{"formula": "(NS2)(AsF6)", "sg": "C2/m", "xc": "r2SCAN+rVV10", "elastic stiffness C46 [GPa]": -1.0}
{"formula": "Y2NiN2", "sg": "I4/mmm", "xc": "DFT (r2SCAN)", "elastic stiffness C11 [GPa]": 294, "elastic stiffness C12 [GPa]": 84.1, "elastic stiffness C13 [GPa]": 73.4, "elastic stiffness C33 [GPa]": 333, "elastic stiffness C44 [GPa]": 64.0, "elastic stiffness C66 [GPa]": 118}
{"formula": "Lu3Cu3Ga8", "sg": "Immm", "xc": "DFT (r2SCAN)", "elastic stiffness C44 [GPa]": 78.2, "elastic stiffness C55 [GPa]": 67.2, "elastic stiffness C66 [GPa]": 58.9}
{"formula": "NiCr2Te6", "sg": "P-31m", "xc": "r2SCAN+rVV10", "elastic stiffness C11 [GPa]": 72.2, "elastic stiffness C12 [GPa]": 34.2, "elastic stiffness C13 [GPa]": 28.2, "elastic stiffness C33 [GPa]": 36.5, "elastic stiffness C44 [GPa]": 7.1, "elastic stiffness C15 [GPa]": 4.5}
{"formula": "BaLa2(Te3O8)(TeO3)2", "sg": "C2/c", "xc": "DFT (r2SCAN)", "elastic stiffness C11 [GPa]": 83.0, "elastic stiffness C12 [GPa]": 29.5, "elastic stiffness C13 [GPa]": 15.6, "elastic stiffness C22 [GPa]": 70.7, "elastic stiffness C23 [GPa]": 44.9, "elastic stiffness C33 [GPa]": 120}
{"formula": "PtIn6Ga2O8", "sg": "Fm-3m", "xc": "DFT (r2SCAN)", "elastic stiffness C11 [GPa]": 262, "elastic stiffness C12 [GPa]": 85.3, "elastic stiffness C44 [GPa]": 45.3}
{"formula": "Ni5SnP", "sg": "P4/mmm", "xc": "DFT (r2SCAN)", "elastic stiffness C11 [GPa]": 277, "elastic stiffness C12 [GPa]": 160, "elastic stiffness C13 [GPa]": 148, "elastic stiffness C33 [GPa]": 279, "elastic stiffness C44 [GPa]": 70.2, "elastic stiffness C66 [GPa]": 74.1}
{"formula": "ZnIn", "sg": "Pm-3m", "xc": "DFT (r2SCAN)", "remark": "elastically unstable", "elastic stiffness C11 [GPa]": 43.0, "elastic stiffness C12 [GPa]": 54.9, "elastic stiffness C44 [GPa]": -1.4}
{"formula": "Rb2CaCeO4", "sg": "P2/m", "xc": "DFT (r2SCAN)", "elastic stiffness C11 [GPa]": 150, "elastic stiffness C12 [GPa]": 50.3, "elastic stiffness C13 [GPa]": 32.9, "elastic stiffness C22 [GPa]": 161, "elastic stiffness C23 [GPa]": 36.1, "elastic stiffness C33 [GPa]": 134}
{"formula": "C4H10K2O12P4Zn2", "sg": "P-1", "xc": "r2SCAN+rVV10", "elastic stiffness C24 [GPa]": -2.2, "elastic stiffness C25 [GPa]": 0.4, "elastic stiffness C26 [GPa]": -2.4, "elastic stiffness C34 [GPa]": 2.4, "elastic stiffness C35 [GPa]": -5.2, "elastic stiffness C36 [GPa]": -0.9}
{"formula": "Sr2ZnHfS5", "sg": "Cmc21", "xc": "DFT (r2SCAN)", "elastic stiffness C44 [GPa]": 28.1, "elastic stiffness C55 [GPa]": 35.9, "elastic stiffness C66 [GPa]": 34.9}
{"formula": "Sr3Pt7Zn2", "sg": "R-3m", "xc": "DFT (r2SCAN)", "elastic stiffness C11 [GPa]": 213, "elastic stiffness C12 [GPa]": 92.3, "elastic stiffness C13 [GPa]": 87.8, "elastic stiffness C33 [GPa]": 224, "elastic stiffness C44 [GPa]": 48.0, "elastic stiffness C14 [GPa]": 7.7}
{"formula": "Sr2Mg3Si4", "sg": "C2/m", "xc": "DFT (r2SCAN)", "elastic stiffness C44 [GPa]": 39.9, "elastic stiffness C55 [GPa]": 39.4, "elastic stiffness C66 [GPa]": 38.4, "elastic stiffness C15 [GPa]": -3.4, "elastic stiffness C25 [GPa]": 4.9, "elastic stiffness C35 [GPa]": -4.0}
{"formula": "Sc3Rh2Pt", "sg": "P4/mmm", "xc": "DFT (r2SCAN)", "elastic stiffness C11 [GPa]": 190, "elastic stiffness C12 [GPa]": 118, "elastic stiffness C13 [GPa]": 149, "elastic stiffness C33 [GPa]": 148, "elastic stiffness C44 [GPa]": 56.3, "elastic stiffness C66 [GPa]": 58.3}
{"formula": "Ca2PtZn", "sg": "Amm2", "xc": "DFT (r2SCAN)", "elastic stiffness C11 [GPa]": 82.2, "elastic stiffness C12 [GPa]": 35.0, "elastic stiffness C13 [GPa]": 38.1, "elastic stiffness C22 [GPa]": 64.6, "elastic stiffness C23 [GPa]": 35.3, "elastic stiffness C33 [GPa]": 78.3}
{"formula": "LiGeTe2", "sg": "P-1", "xc": "r2SCAN+rVV10", "elastic stiffness C24 [GPa]": 0.0, "elastic stiffness C25 [GPa]": -2.8, "elastic stiffness C26 [GPa]": -0.4, "elastic stiffness C34 [GPa]": -10.3, "elastic stiffness C35 [GPa]": 2.7, "elastic stiffness C36 [GPa]": -1.3}
{"formula": "AgPS3", "sg": "C2/m", "xc": "DFT (r2SCAN)", "elastic stiffness C46 [GPa]": 2.4}
{"formula": "monoclinic Sc2O3", "xc": "DFT (r2SCAN)", "elastic stiffness C44 [GPa]": 47.0, "elastic stiffness C55 [GPa]": 89.1, "elastic stiffness C66 [GPa]": 127, "elastic stiffness C15 [GPa]": 2.5, "elastic stiffness C25 [GPa]": 16.0, "elastic stiffness C35 [GPa]": -8.1}
{"formula": "Ba2CrS4", "sg": "Pnma", "xc": "r2SCAN+rVV10", "elastic stiffness C44 [GPa]": 15.2, "elastic stiffness C55 [GPa]": 17.4, "elastic stiffness C66 [GPa]": 24.6}
{"formula": "Fe6Ga2Al", "sg": "C2/m", "xc": "DFT (r2SCAN)", "elastic stiffness C46 [GPa]": 14.3}
{"formula": "ScHf2TiP4", "sg": "P2/m", "xc": "DFT (r2SCAN)", "elastic stiffness C44 [GPa]": 111, "elastic stiffness C55 [GPa]": 111, "elastic stiffness C66 [GPa]": 84.7, "elastic stiffness C15 [GPa]": -35.3, "elastic stiffness C25 [GPa]": 35.5, "elastic stiffness C35 [GPa]": -1.1}
{"formula": "FeSbTe", "sg": "P21/c", "xc": "DFT (r2SCAN)", "elastic stiffness C11 [GPa]": 184, "elastic stiffness C12 [GPa]": 28.9, "elastic stiffness C13 [GPa]": 21.8, "elastic stiffness C22 [GPa]": 192, "elastic stiffness C23 [GPa]": 24.6, "elastic stiffness C33 [GPa]": 154}
{"formula": "C26H20Mn2N4O12P2", "sg": "P-1", "xc": "r2SCAN+rVV10", "elastic stiffness C11 [GPa]": 23.1, "elastic stiffness C12 [GPa]": 10.8, "elastic stiffness C13 [GPa]": 18.6, "elastic stiffness C22 [GPa]": 35.9, "elastic stiffness C23 [GPa]": 12.9, "elastic stiffness C33 [GPa]": 43.2}
{"formula": "CoV5(PO4)6", "sg": "P1", "xc": "r2SCAN+U", "elastic stiffness C24 [GPa]": -12.9, "elastic stiffness C25 [GPa]": 5.1, "elastic stiffness C26 [GPa]": -32.8, "elastic stiffness C34 [GPa]": -11.4, "elastic stiffness C35 [GPa]": -20.0, "elastic stiffness C36 [GPa]": -4.2}
{"formula": "Ca5Te3O14", "sg": "Cmce", "xc": "DFT (r2SCAN)", "elastic stiffness C44 [GPa]": 88.0, "elastic stiffness C55 [GPa]": 72.5, "elastic stiffness C66 [GPa]": 83.8}
{"formula": "Ba3HfTa4O15", "sg": "Pc", "xc": "DFT (r2SCAN)", "elastic stiffness C44 [GPa]": 89.3, "elastic stiffness C55 [GPa]": 73.1, "elastic stiffness C66 [GPa]": 77.0, "elastic stiffness C15 [GPa]": -6.7, "elastic stiffness C25 [GPa]": 0.7, "elastic stiffness C35 [GPa]": -0.3}
{"formula": "PuOF", "sg": "P4/nmm", "xc": "DFT (r2SCAN)", "elastic stiffness C11 [GPa]": 198, "elastic stiffness C12 [GPa]": 97.5, "elastic stiffness C13 [GPa]": 75.3, "elastic stiffness C33 [GPa]": 207, "elastic stiffness C44 [GPa]": 35.1, "elastic stiffness C66 [GPa]": 78.1}
{"formula": "Ba3Ca2Au2", "sg": "C2/m", "xc": "DFT (r2SCAN)", "elastic stiffness C44 [GPa]": 11.7, "elastic stiffness C55 [GPa]": 5.3, "elastic stiffness C66 [GPa]": 11.0, "elastic stiffness C15 [GPa]": 1.5, "elastic stiffness C25 [GPa]": -2.0, "elastic stiffness C35 [GPa]": 3.8}
{"formula": "Pb6S5", "sg": "C2/m", "xc": "r2SCAN+rVV10", "elastic stiffness C44 [GPa]": 40.0, "elastic stiffness C55 [GPa]": 41.0, "elastic stiffness C66 [GPa]": 18.7, "elastic stiffness C15 [GPa]": -24.1, "elastic stiffness C25 [GPa]": 23.1, "elastic stiffness C35 [GPa]": -0.4}
{"formula": "Hg2As3Br", "sg": "C2/c", "xc": "r2SCAN+rVV10", "elastic stiffness C44 [GPa]": 20.5, "elastic stiffness C55 [GPa]": 22.1, "elastic stiffness C66 [GPa]": 38.1, "elastic stiffness C15 [GPa]": -14.9, "elastic stiffness C25 [GPa]": -7.7, "elastic stiffness C35 [GPa]": -1.0}
{"formula": "Mn5Si3", "sg": "Cmmm", "xc": "DFT (r2SCAN)", "elastic stiffness C11 [GPa]": 199, "elastic stiffness C12 [GPa]": 73.1, "elastic stiffness C13 [GPa]": 82.8, "elastic stiffness C22 [GPa]": 163, "elastic stiffness C23 [GPa]": 65.1, "elastic stiffness C33 [GPa]": 217}
{"formula": "Te2Se", "sg": "R3m", "xc": "r2SCAN+rVV10", "elastic stiffness C11 [GPa]": 68.7, "elastic stiffness C12 [GPa]": 22.1, "elastic stiffness C13 [GPa]": 14.2, "elastic stiffness C33 [GPa]": 32.9, "elastic stiffness C44 [GPa]": 7.0, "elastic stiffness C14 [GPa]": -1.5}